{"compound": "UH4I5", "space_group": "I4", "method": "r2SCAN+rVV10", "EFG tensor eigenvalue Vzz for H [×10²¹ V/m²]": 3.26, "asymmetry parameter η of the H EFG tensor": 0.00, "absolute value of the nuclear quadrupole coupling constant of hydrogen [MHz]": 0.225, "highest NQR transition frequency for H [MHz]": 0.169}
{"compound": "Zr21.2Ti7.2Ta4.2O67.4 glass", "method": "r2SCAN+rVV10", "remark": "a learned potential made the glass", "harmonic cV at 500 K [J g⁻¹ K⁻¹]": 0.540, "harmonic cV at 600 K [J g⁻¹ K⁻¹]": 0.559}
{"compound": "FeSbO4 (iron(III) antimonate)", "space_group": "Pbcn", "method": "r2SCAN+U", "maximum local moment m_max [μ_B]": 4.05, "magnetization [T]": 0.00, "FM stabilisation energy against the most favourable competing order [meV per magnetic atom]": -89}
{"compound": "YMn2Al9", "space_group": "P6/mmm", "method": "r²SCAN", "net magnetic moment μ [μB/atom]": 0.0}